Calculated properties

formula & space group & method & ΔE$_{f}$ [eV/atom] \\
\hline
CsBaP & #129 & PBEsol & -0.68 \\